Calculated properties

Ba₃CF₇O₃Sc [Cmcm, No. 63], Cl(O) defect, Wyckoff site 8g, x = 0.1, y = 0.59, z = 0.25, growth conditions minimizing the defect's E_form by r2SCAN with HSE06 band edges (remark: further charges may be stable) → formation energy (EF = Eg/2) 2.78 eV
Ge, H(Ge) defect, under the most favorable growth conditions for the defect by r2SCAN with HSE06 band edges (remark: further charges may be stable) → formation energy (EF = Eg/2) 3.06 eV